Within r2SCAN+rVV10, rock-salt YbSe (space group Fm-3m, cubic) is found to have an incompressibility of 60 GPa. Experiment gives it a bulk modulus of 61 GPa.

Within hybrid DFT (HSE06), P on Al's site in amorphous Zr2Al2O7 (mean over sites) (remark: this method failed its lab check; a learned potential made the glass; only 3 of 6 sites gave a value) is found to have an Anderson effective correlation energy U for the +1 charge state of -1.63 eV and an Anderson effective correlation energy U for the 0 charge state of 1.73 eV.

Within r2SCAN+SOC, orthorhombic V₃MoW (space group Cmcm, orthorhombic) is found to have a V/N of 14.1 Å3/atom.

orthorhombic TiAuZnSn (space group Pmmm, orthorhombic) was studied in PET-OMAD-S (machine-learned potential), where its lowest zone-center optical phonon frequency (negative if imaginary) equals 43.24 cm-1.